r²SCAN+rVV10 predicts that AsSeI (P2₁/c) has a constant-volume specific heat (Cv, 298 K) of 0.257 kJ/(kg K).